DFT results

## Co$_6$Zr$_2$B (Fm$\bar{3}$m)
r²SCAN results
elastic constant (C11): 303 GPa
elastic constant (C12): 163 GPa
elastic constant (C44): 108 GPa

## FeMn$_3$Y$_2$Si$_4$ (P$\bar{4}$m2)
r²SCAN results
elastic constant (C11): 157 GPa
elastic constant (C12): 69.2 GPa
elastic constant (C13): 54.7 GPa
elastic constant (C33): 200 GPa
elastic constant (C44): 80.4 GPa
elastic constant (C66): 74.9 GPa

## Sn$_2$AsP (R3m)
r²SCAN+rVV10 results
remark: elastically unstable
elastic constant (C11): 78.7 GPa
elastic constant (C12): 21.5 GPa
elastic constant (C13): 4.3 GPa
elastic constant (C33): 22.4 GPa
elastic constant (C44): -6.2 GPa
elastic constant (C14): 1.4 GPa

## wurtzstannite MnCu$_2$GeS$_4$
r²SCAN and PBEsol+U results
elastic constant (C44): 25.6 GPa
elastic constant (C55): 24.8 GPa
elastic constant (C66): 26.7 GPa

## GaCo$_5$Mn$_6$ (Cmmm)
r²SCAN results
elastic constant (C11): 293 GPa
elastic constant (C12): 42.7 GPa
elastic constant (C13): 106 GPa
elastic constant (C22): 307 GPa
elastic constant (C23): 114 GPa
elastic constant (C33): 240 GPa

## SrCaB$_5$O$_9$Cl·H$_2$O (P1)
r²SCAN results
elastic constant (C44): 29.4 GPa
elastic constant (C55): 63.3 GPa
elastic constant (C66): 62.4 GPa
elastic constant (C14): 1.7 GPa
elastic constant (C15): -5.0 GPa
elastic constant (C16): -9.7 GPa

## Cu$_2$Ca$_3$Ge$_4$ (C2/m)
r²SCAN results
elastic constant (C46): -8.0 GPa

## C$_{26}$H$_{18}$N$_4$ (P$\bar{1}$)
r²SCAN+rVV10 results
elastic constant (C11): 20.2 GPa
elastic constant (C12): 6.8 GPa
elastic constant (C13): 3.3 GPa
elastic constant (C22): 29.5 GPa
elastic constant (C23): 7.5 GPa
elastic constant (C33): 28.0 GPa

## Rh$_7$Y$_3$P$_4$ (C2/m)
r²SCAN results
elastic constant (C46): -4.7 GPa

## Ni$_4$Zr$_2$HfSb$_4$ (I$\bar{4}$2m)
r²SCAN results
elastic constant (C11): 223 GPa
elastic constant (C12): 68.9 GPa
elastic constant (C13): 67.9 GPa
elastic constant (C33): 216 GPa
elastic constant (C44): 63.4 GPa
elastic constant (C66): 70.0 GPa

## Ga$_3$Sr$_8$N$_8$ (C2/m)
r²SCAN results
elastic constant (C46): 0.4 GPa

## Zn$_5$Mg$_7$ (C2/m)
r²SCAN results
elastic constant (C44): 17.8 GPa
elastic constant (C55): 31.0 GPa
elastic constant (C66): 34.0 GPa
elastic constant (C15): 9.2 GPa
elastic constant (C25): 5.2 GPa
elastic constant (C35): -1.1 GPa

## Al$_4$AuPtY$_2$ (Amm2)
r²SCAN results
elastic constant (C11): 160 GPa
elastic constant (C12): 99.3 GPa
elastic constant (C13): 39.6 GPa
elastic constant (C22): 209 GPa
elastic constant (C23): 69.5 GPa
elastic constant (C33): 185 GPa

## Pd$_2$Ta (Immm)
r²SCAN results
elastic constant (C11): 288 GPa
elastic constant (C12): 226 GPa
elastic constant (C13): 132 GPa
elastic constant (C22): 299 GPa
elastic constant (C23): 189 GPa
elastic constant (C33): 359 GPa

## Zn$_2$Au$_8$Sc (C2/m)
r²SCAN results
elastic constant (C44): 47.2 GPa
elastic constant (C55): 19.8 GPa
elastic constant (C66): 51.9 GPa
elastic constant (C15): 1.3 GPa
elastic constant (C25): 3.5 GPa
elastic constant (C35): -3.6 GPa

## Sr2AgBi2 (C2/m)
r²SCAN+rVV10 results
elastic constant (C46): -1.0 GPa